Simulation summary

formula; symmetry; case; functional; volumetric change [%]
W₃MoCu₂Co₁₀; P4/mmm; under 5 GPa; r²SCAN; -1.811
BSe; R3̄m; under 1 GPa; HSE06+D3; -3.768
TiSiC₂; P4̄m2; under 5 GPa; r²SCAN; -2.454
GaAlN₂; P4̄m2; under 2.5 GPa; r²SCAN; -1.191
Sn₆STe₅; P3̄m1; under 2 GPa; r²SCAN; -4.013